Calculated properties

r²SCAN predicts that HfAm6O12 (R-3, no. 148) has an avg. Bader vol. (Am) of 17.1 Å3, an avg. Bader vol. (Hf) of 10.3 Å3 and an avg. Bader vol. (O) of 13.7 Å3. r2SCAN+rVV10 predicts that a cubic ScAs(100)/orthorhombic ZrGeTe4(010) junction (remark: this method failed a lab check: work of separation) has a work of separation (WoS) of 0.36 J/m^2. r²SCAN gives NiMnTe (F-43m) a shear modulus of elasticity of 49.0 GPa, a Young's modulus of elasticity of 127 GPa, a Poisson ratio (ν) of 0.30, a ρ of 7.45 g/cc, an incompressibility K of 104 GPa and a universal anisotropy of 0.04. LDA predicts that Au3Y4Sb (I4/mmm, no. 139) has a cell volume per atom of 23 Å^3/atom. r2SCAN's bands fitted to HSE06's (with spin-orbit coupling) predicts that monoclinic perovskite bismuth scandate has an input bandgap (HSE06+SOC) of 3.57 eV. r2SCAN with spin–orbit coupling gives BiInTe (Pnma) (remark: The undoped crystal's own electrons and holes change the coefficient by 10 μV/K or more up to 10¹⁹ per cm³ at 600 K and up to 10²⁰ at 900 K, and the second set's often at heavier doping and lower temperature too. Those values, of which some even have their sign reversed, hang on the gap, and on giving electrons and holes the same relaxation time. r2SCAN usually makes a gap too narrow. HSE06 gives these bands a gap of 0.37 eV) a σ_c/τ (undoped, 300 K) of 0.0015 ×10¹⁸ per Ω m s, a σ_c/τ (undoped, 600 K) of 0.080 ×10¹⁸ per Ω m s and a σ_c/τ (undoped, 900 K) of 0.41 ×10¹⁸ per Ω m s. HISS gives Ba3CaMg2 (P4/mmm) a calculated VBM–CBM gap of 0.0 eV. r²SCAN gives AlIn4Hf5 (P4/mmm, no. 123) a shear modulus of elasticity of 62.5 GPa, a Young's modulus of elasticity of 157 GPa, a Poisson ratio (ν) of 0.26, a ρ of 11 g/cc, an incompressibility K of 108 GPa and a universal anisotropy of 0.43. r²SCAN predicts that Sr2Ba3 (R-3m, no. 166) has a barium 5d density of states at the Fermi energy per eV per barium atom of 1.20 and a strontium 4d density of states at the Fermi energy per eV per strontium atom of 0.62. r²SCAN gives LaCuGa (P-6m2) an absorptive part ε_2 of the interband dielectric function averaged from 800 to 2500 nm of 32. r²SCAN gives beta-molybdenum disilicide (P6222, no. 180) a calculated VBM–CBM gap of 0.2 eV. r²SCAN predicts that Rb3Y2InO6 (C2/m) has an electric field gradient V_zz at Y of 9.19 ×10²¹ V/m², a quadrupole asymmetry parameter for yttrium of 0.00, an electric field gradient V_zz at In of 5.30 ×10²¹ V/m², a quadrupole asymmetry parameter for indium of 0.00, an In quadrupolar coupling constant C_Q (absolute value) of 98.8 MHz and a highest nuclear quadrupole resonance frequency of indium of 16.5 MHz. r²SCAN predicts that BiAgSr3O6 (R-3c, no. 167) has an average on-site IFC (Ag) of 63 N/m, an average on-site IFC (Sr) of 106 N/m, an average on-site IFC (Bi) of 484 N/m and an average on-site IFC (O) of 130 N/m. r²SCAN gives AlMgY3S7 (P63, no. 173) a specific isochoric heat capacity c_v at T = 298 K of 0.493 J/(g K). r²SCAN gives LaIr2Sb2 (P4/nmm) a shear modulus of elasticity of 30.8 GPa, a Young's modulus of elasticity of 86.2 GPa, a Poisson ratio (ν) of 0.40, a ρ of 11.6 g/cc and an incompressibility K of 139 GPa. PET-MAD-S 1.6 (machine-learned potential) predicts that Zr2Hf2N3 (R3m, no. 160) (-1.6% strain applied along the [0001] axis) has a cell volume per atom of 13 Å^3/atom. rMS-RPBEl predicts that Nb5Pd2 (I4/mmm) has a density of states within about 0.2 eV of the Fermi energy of 0.890 states/eV per atom. HSE06+D3 predicts that S (C2/c) (-1.5% biaxial strain in the (100) plane) has a calculated direct band gap of 3.417 eV, a hole eff. mass (directional harmonic avg.) of 2.310 m_e, an E_strained − E_unstrained of 0.302 meV per atom and a mean in-plane normal stress in the tension-positive convention of -0.131 GPa. r²SCAN gives Ni5AlP2 (Immm) a K_0 of 181 GPa. r2SCAN+rVV10 gives Sr2SiSe4 (P21/m, no. 11) an effective electron mass at 2° to the c direction of 0.37 m_e, an electron effective mass along [010] of 1.0 m_e and an electron effective mass at 2° from the normal to the bc plane of 3.4 m_e. r²SCAN predicts that In2Hg5S8 (C2, no. 5) has a K_0 of 42 GPa. r2SCAN+rVV10 and r2SCAN predicts that BOS (P1, no. 1) has a Frohlich coupling strength for holes of 0.453, a binding energy of the hole polaron of 51 meV, a polaron-renormalised hole mass of 0.98 m_e and an average longitudinal optical (LO) phonon energy of 112 meV. r2SCAN with HSE06 band edges predicts that silicon on the boron site in InCu2BSe4 (I-4, no. 82) has a (+1/0) donor level above the valence band of 1.70 eV and a (+1/0) donor level below the conduction band of 0.01 eV. r²SCAN gives Ru3CoCa2B4 (C2, no. 5) a shear modulus of elasticity of 47 GPa and a Young's modulus of elasticity of 129 GPa. r2SCAN+rVV10 gives non-crystalline Si0.38Se0.33As0.29 (remark: a learned potential made the glass) a specific heat capacity in the harmonic approximation at 100 K of 0.227 J/(g K), a specific heat capacity in the harmonic approximation at 150 K of 0.293 J/(g K), a specific heat capacity in the harmonic approximation at 200 K of 0.335 J/(g K), a specific heat capacity in the harmonic approximation at 250 K of 0.361 J/(g K), a specific heat capacity in the harmonic approximation at 300 K of 0.378 J/(g K) and a specific heat capacity in the harmonic approximation at 400 K of 0.398 J/(g K). r2SCAN+rVV10 predicts that Ba2BrCl3 (P-4m2, no. 115) has an electric field gradient V_zz at Ba of -0.77 ×10²¹ V/m², a quadrupole asymmetry parameter for barium of 0.96, a Ba quadrupolar coupling constant C_Q (absolute value) of 4.38 MHz, a highest nuclear quadrupole resonance frequency of barium of 2.50 MHz, an electric field gradient V_zz at Br of 0.80 ×10²¹ V/m² and a quadrupole asymmetry parameter for bromine of 0.00. r²SCAN predicts that Sn2Co3Hf2 (R3m, no. 160) has a density of states at the Fermi level with spin-orbit coupling of 0.55 per eV per atom. r²SCAN predicts that Al2InF9 (P321, no. 150) has a frequency of the strongest IR mode of 615 cm⁻¹, an IR intensity of the most intense mode of 1413 km/mol, a total IR intensity of 3999 km/mol and an ω_LO,max of 759 cm⁻¹. r²SCAN gives Al2Pd2La (I4/mmm, no. 139) a N(E_F) of 0.70 per eV per atom. r2SCAN with spin–orbit coupling predicts that Ga5InAs4 (R3m, no. 160) (remark: The undoped crystal's own electrons and holes change the coefficient by 10 μV/K or more up to 10²⁰ per cm³ at 300 K, up to 10²⁰ at 600 K and up to 10²⁰ at 900 K, and the second set's often at heavier doping and lower temperature too. Those values, of which some even have their sign reversed, hang on the overlap, and on giving electrons and holes the same relaxation time. r2SCAN can close a real gap. HSE06 gives these bands no gap) has an intrinsic Seebeck coefficient at 300 K of -4 uV/K and an intrinsic Seebeck coefficient at 900 K of -9 uV/K. AMSET without the carriers' screening of phonons (r2SCAN's bands fitted to HSE06's, with spin-orbit coupling) predicts that Cu2CdGeSe2S2 (C2) has a relative contribution of polar optical phonons to electron scattering in the pure crystal at 600 K of 94 %, a ratio of the maximum n-type power factor along the best axis to the worst-axis power factor at the same carrier concentration (AMSET, 600 K) of 1.1, a maximum n-type power factor along the best axis at 600 K (AMSET) of 7.6 μW/(cm K²), a σ (AMSET, n_e = 10¹⁹ cm⁻³, T = 600 K) of 282 S/cm and a μ_e (n = 10¹⁹ cm⁻³, 600 K, AMSET) of 176 cm²/(V s). r²SCAN gives ThBiLa3SbHO3 (Pmm2, no. 25) a net spin moment of 0.0 μ_B/atom.